Calculated properties

r2SCAN run on SrAu9Zn2 (I41/amd) finished: average Bader volume of Sr = 18.9 Å³, average Bader volume of Au = 20.5 Å³, average Bader volume of Zn = 11.7 Å³